crystal & symmetry & functional & result \\
\hline
γ-TiAl & P4/mmm & r2SCAN+D4 & unit-cell volume 31.92 Å³; number of formula units Z 1; volume per atom 15.96 Å³ \\
Li$_2$SeO$_4$·H$_2$O & P2$_1$ & DFT-r2SCAN & unit-cell volume 223.4 Å³; number of atoms in the cell 20; volume per atom 11.17 Å³ \\
NbBiSr$_2$O$_6$ & Pmm2 & DFT-PBEsol & unit-cell volume 166.5 Å³; number of formula units Z 1 \\
CdCs$_2$GeS$_2$O$_2$ & C2 & DFT-HSE06 & unit-cell volume 419.2 Å³; number of formula units Z 2 \\
PdB & P4/nmm & PET-OMAD-S (machine-learned potential) & unit-cell volume 43.64 Å³; number of atoms in the cell 4; volume per atom 10.91 Å³ \\
WNi$_4$ & I4/m & PET-OMat-S (machine-learned potential) & unit-cell volume (10 atoms) 116.7 Å³ \\
iridarsenite (IrAs2) & P21/c & DFT-r2SCAN & unit-cell volume (12 atoms) 211.7 Å³ \\
Ta$_3$CsSe$_6$ & P31m & DFT-PBE & unit-cell volume 313.5 Å³; number of atoms in the cell 10 \\
CrCu$_3$F$_{12}$ & C2/c & r2SCAN+U & unit-cell volume 742.4 Å³; number of atoms in the cell 64; volume per atom 11.60 Å³ \\
Cu$_4$HfMg & F-43m & DFT-r2SCAN & unit-cell volume 338.9 Å³; number of formula units Z 4; volume per atom 14.12 Å³ \\
GeTaF$_7$ & P2$_1$/m & r2SCAN+rVV10 & unit-cell volume (18 atoms) 232.4 Å³ \\
NaSbSe$_2$ & Fd-3m & MACE-MPA-0 (machine-learned potential) & unit-cell volume 1691 Å³; number of atoms in the cell 64 \\